First-principles data

Task: estimate the PBE+D3 result for BaHo2CuO5 (Pnma).
Answer: clamped-ion dielectric permittivity ε(∞) 6.52

Task: estimate the r2SCAN result for orthorhombic NbCoPd (Cmcm).
Answer: reflectance at a wavelength of 450 nm 56 %, reflectance at a wavelength of 550 nm 57 %, reflectance at a wavelength of 633 nm 56 % and reflectance at a wavelength of 650 nm 57 %